- Pd2AgZn in P4/mmm, spin-orbit: if heavy: DFT (r2SCAN) ρ(300 K) for 8 nm × 8 nm wire (r2SCAN, SOC-corrected where applicable) 20.0 μΩ cm
- Zr2TiN in Immm: the RPA on formation and cohesion (on r2SCAN's orbitals) cohesive energy E_coh from ACFDT-RPA 6.28 eV/atom
- MgCo5Ga4 in P4/mmm: DFT (r2SCAN) ΔEf -0.12 eV/atom
- Er2Rh3Si in R-3m: DFT (r2SCAN) ΔEf -1.07 eV/atom